Task: estimate the r2SCAN with HSE06 band edges result for O vacancy in delafossite AgAlO2 in R-3m (remark: further charges may be stable).
Answer: zero-phonon line (ZPL) for hole capture at q = 0 1.63 eV, structural relaxation energy after a defect of charge 0 captures a hole 0.49 eV, mean phonon energy of the q → q + 1 hole-capture transition with q = 0 43 meV, Huang–Rhys factor S (lower bound, hole capture, q = 0) 11.4, classical hole capture barrier (q = 0) 0.66 eV and PL peak position for radiative hole capture by the 0 charge state 1.14 eV

Task: estimate the DFT-HSE06 result for the (101) surface of Tl2PtCl4Br2 in I4/mmm (17.1 Å film).
Answer: calculated smallest valence-to-conduction band gap at the same k-point 2.759 eV